Calculated properties

| Crystal | Symmetry | Method | Entropy of lattice vibrations at 50 K [J/(mol K)] | Entropy of lattice vibrations at 100 K [J/(mol K)] | Entropy of lattice vibrations at 200 K [J/(mol K)] | Entropy of lattice vibrations at 298 K [J/(mol K)] | Entropy of lattice vibrations at 600 K [J/(mol K)] | Entropy of lattice vibrations at 1000 K [J/(mol K)] | expt. |
|---|---|---|---|---|---|---|---|---|---|
| CsMgI3 | P63/mmc | r2SCAN+rVV10 | 70.0 | 135.0 | 213.5 | 262.0 | 348.0 | 411.5 | - |
| CsKNiC₄N₄ | #15 | DFT (r2SCAN) | 54 | 125 | 231 | 309 | 465 | 591 | - |
| MnMgSe₂ | #160 | r2SCAN+rVV10 | 21.2 | 52.8 | 104.8 | 140.8 | 207.6 | 258.0 | - |
| GaBaAsO | #186 | DFT (r2SCAN) | 16.4 | 46.8 | 95.6 | 130.4 | 196.0 | 246.4 | - |
| Tl2O | R-3m | r2SCAN+rVV10 | 32.1 | 66.3 | 110.7 | 138.9 | 189.9 | 228.0 | standard entropy 30 cal/(mol K) (single crystal, 298 K) |
| GdRbSe₂ | #166 | r2SCAN+rVV10 | 26.0 | 71.2 | 132.4 | 170.4 | 239.2 | 290.0 | - |
| Ti₂Na₂As₂O | #139 | DFT (r2SCAN) | 14.0 | 60.2 | 144.9 | 205.1 | 320.6 | 408.1 | - |
| C₈H₁₀N₂ | #14 | r2SCAN+rVV10 | 22 | 60 | 126 | 184 | 340 | 510 | - |
| SrNb5O8 | P4/m | DFT (r2SCAN) | 20 | 69 | 185 | 284 | 498 | 669 | - |
| ThLa₂S₅ | #62 | DFT (r2SCAN) | 28.0 | 88.8 | 192.0 | 264.0 | 398.4 | 499.2 | - |
| TaRhO₄ | #109 | DFT (r2SCAN) | 6.0 | 24.0 | 67.2 | 106.2 | 193.8 | 265.8 | - |
| YNaCs₂Sb₂ | #72 | r2SCAN+rVV10 | 68.4 | 144.0 | 238.2 | 295.8 | 399.0 | 475.2 | - |
| NiLaP | #194 | DFT (r2SCAN) | 9.3 | 33.3 | 72.9 | 99.9 | 150.3 | 188.1 | - |
| VSnO₂ | #12 | r2SCAN+U | 8.8 | 26.8 | 63.2 | 93.2 | 156.0 | 205.2 | - |
| NiSb2F12 | P-1 | r2SCAN+U+rVV10 | 32 | 102 | 240 | 350 | 580 | 764 | - |
| Cr₄InMnS₈ | #216 | DFT (r2SCAN) | 24 | 94 | 248 | 365 | 595 | 770 | - |